DFT results

r2SCAN+U predicts that LiMnTiO4 in C2/c, monoclinic has an energy separation to the next valence band of the same spin of 1.30 eV.

rMS-RPBEl gives Sn2In2Te5 in P-3m1, trigonal (0% unlike-species pairs, P-3m1 ordering) (remark: doubtful: it includes the strain energy of another functional's geometry) a formation energy of -0.25 eV/atom.